Simulation summary

Crystal & Space group & System & Functional & Remark & Calculated bandgap energy [eV] \\
\hline
CaGe3Se4 & Pm & - & r2SCAN+rVV10 & - & 0.72 \\
Sn4GeTe5 & I4 & - & DFT-HSE06 & - & 0.59 \\
DyCd2SbO6 & R3 & - & DFT-r2SCAN & 4f levels left out & 2.46 \\
BaCuZnGe2 & I-4m2 & - & r2SCAN+rVV10 & - & 0.00 \\
intermetallic Nb2FeMn & Fm-3m & - & DFT-PBEsol & - & 0.00 \\
AlInB8P6Sb4 & Pm & +2% uniaxial strain along [010] & DFT-PBEsol & doubtful: the gap is so narrow that the bands may be crossed or inverted & 0.07 \\
Mo0.897W0.103S2 & R3m & random alloy & DFT-HSE06 & - & 1.44 \\
SiOF2 & Ama2 & - & DFT-HSE06 & - & 8.57 \\
AgBiSF2 & Cmcm & - & DFT-HSE06 & - & 3.19 \\
barium bismuth oxide (Ba3BiO) & Pm-3m & - & DFT-HSE06 & - & 0.00 \\
intermetallic AgAu6In2 & C2/m & - & DFT-HSE06 & - & 0.00 \\
ZrTe & P-6m2 & - & SCAN & - & 0.00 \\
chromium tin selenide (CrSnSe2) & I4/mmm & - & DFT-HSE06 & - & 0.00 \\
Ge3C & P6_3mc & - & DFT-HSE06 & - & 0.00 \\
Ba2P2TeO9 & P-1 & - & GW (G₀W₀@r2SCAN) & - & 6.32 \\
Ag2HP3O9 & P-1 & - & DFT-HSE06 & - & 3.94 \\